Calculated properties

[PW91] rhombohedral NiRu [R-3m, #166]: volume of the conventional unit cell (hexagonal axes, Z = 3) = 75.13 Å³
[r2SCAN] monoclinic AlO8ScTa2 [Cm, #8]: volume of the conventional unit cell (Z = 2) = 305.3 Å³
[SCAN] monoclinic CeNaP2Se6 [P2_1/c, #14]: volume of the conventional unit cell = 1030 Å³, number of formula units Z = 4, volume per atom = 25.74 Å³
[r2SCAN+D3(BJ)-ATM] monoclinic IrO4Ta [P2_1/c, #14]: volume of the conventional unit cell (12 atoms) = 122.6 Å³
[PBEsol] tetragonal Co2CsSe2 [I4/mmm, #139]: volume of the conventional unit cell = 209.8 Å³, number of atoms in the cell = 10, volume per atom = 20.98 Å³
[vdW-DF-cx] tetragonal HgLi3 [I4/mmm, #139]: volume of the conventional unit cell = 133.8 Å³, number of formula units Z = 2, volume per atom = 16.73 Å³
[r2SCAN] tetragonal CoPt2Sc [I4/mmm, #139]: volume of the conventional unit cell (8 atoms) = 121.5 Å³
[r2SCAN] orthorhombic C3VZr2 [Immm, #71]: volume of the conventional unit cell (Z = 2) = 140.4 Å³, volume per atom = 11.70 Å³
[r2SCAN] La6CoAg2 [P21/c]: volume of the conventional unit cell (18 atoms) = 568.8 Å³, volume per atom = 31.60 Å³
[PET-OMat-S (machine-learned potential)] orthorhombic CdHgS2 [Pmc2_1, #26]: volume of the conventional unit cell (8 atoms) = 212.7 Å³
[SevenNet-0 (machine-learned potential)] orthorhombic HfInSn [Cmcm, #63]: volume of the conventional unit cell = 272.8 Å³, number of formula units Z = 4, volume per atom = 22.74 Å³
[rev-vdW-DF2] TaWS2Se2 [P-6m2]: volume of the conventional unit cell (6 atoms) = 121.1 Å³